DFT results

NaPt3B in P6/mmm by DFT-r2SCAN → conventional cell volume (10 atoms) 147.8 Å³
Ti3Al2O in P4132 by DFT-r2SCAN → volume of the conventional unit cell 326.4 Å³, number of atoms in the cell 24
LiAgIn2S4 in I-4 by r2SCAN+rVV10 → cell volume V 373.6 Å³, number of atoms in the cell 16, volume per atom 23.35 Å³
ScB5P6 in Amm2 by r2SCAN+rVV10 (remark: doubtful: it relaxed to a cell whose proportions differ from the given one's by over 8%) → volume of the unit cell (24 atoms) 405.3 Å³
SrCaTe2 in P4/mmm by DFT-PBEsol → unit cell volume (4 atoms) 134.9 Å³
Au2TeS in Cm by r2SCAN+D4 → volume of the conventional unit cell 197.8 Å³, number of formula units Z 2, volume per atom 24.72 Å³
LaPdIn2 in Cmcm by DFT-r2SCAN → unit cell volume (16 atoms) 381.6 Å³
Ta3Au2 in I4/mmm by mBEEF → cell volume V 169.7 Å³, number of atoms in the cell 10
Hf4Ir2In5 in Pbam by DFT-r2SCAN → unit cell volume 454.5 Å³, number of formula units Z 2, volume per atom 20.66 Å³
SrAuIn in Pnma by SevenNet-l3i5 (machine-learned potential) → cell volume (12 atoms) 326.6 Å³
cubic cesium calcium bromide by r2SCAN+D3 → cell volume (5 atoms) 182.2 Å³
Y2ScN3 in Immm by DFT-r2SCAN → unit cell volume 163.2 Å³, number of formula units Z 2